Simulation summary

| crystal | symmetry | case | method | remark | result | lab value |
|---|---|---|---|---|---|---|
| cadmium tin phosphide chalcopyrite | - | - | r2SCAN+rVV10 | - | in-plane electron effective mass m*<sub>ab</sub> 0.087 m_e; electron m* (∥ c) 0.078 m_e | electron mass 0.035 m_e (density-of-states) |
| Bi<sub>2</sub>IrMg<sub>8</sub> | C2/m | - | r²SCAN | - | average atomic basin volume of magnesium from Bader analysis 10.5 Å3; average atomic basin volume of iridium from Bader analysis 60.9 Å3; average atomic basin volume of bismuth from Bader analysis 53.0 Å3 | - |
| rhombohedral TlBiS<sub>2</sub> (thallium bismuth sulfide) | R-3m | - | r2SCAN+rVV10 | - | Pugh's ductility index (B/G) 1.96; longitudinal sound velocity 3.33 km s⁻¹; transverse sound velocity 1.83 km s⁻¹; mean sound velocity v<sub>m</sub> 2.04 km s⁻¹; Debye temperature θ<sub>D</sub> 203 K; minimum phonon thermal conductivity 0.44 W/(m K) | - |
| CeGe2O6 | C2/c | - | r²SCAN | - | volume per atom 15.5 A^3/atom | - |
| rhombohedral HfZn<sub>3</sub>Ga<sub>3</sub> | R-3m | Pb<sub>Ga</sub>, 1-in-12 replacement | r2SCAN+SOC | doubtful: it includes the strain energy of another functional's geometry | ΔE<sub>sub</sub> 0.97 eV | - |
| monoclinic BiSb<sub>3</sub>Te<sub>6</sub> | Pm | - | rVV10 | - | formation energy from the elements -0.15 eV atom⁻¹ | - |
| monoclinic K<sub>2</sub>TbErTe<sub>4</sub> | P2/m | - | r2SCAN+rVV10 | - | electron effective mass for density of states calculations 1.1 m_e; N<sub>C</sub> (300 K) 3e+19 cm⁻³; energy separation between the two lowest conduction bands 0.01 eV; effective mass of holes 0.51 m_e; hole density-of-states effective mass 0.99 m_e; effective density of states in the valence band at 300 K 2.5e+19 cm⁻³ | - |
| orthorhombic Sr<sub>4</sub>Mn<sub>3</sub>O<sub>10</sub> | Cmce | - | r2SCAN+U | - | elastic stiffness C44 71.7 GPa; elastic stiffness C55 55.3 GPa; elastic stiffness C66 48.7 GPa | - |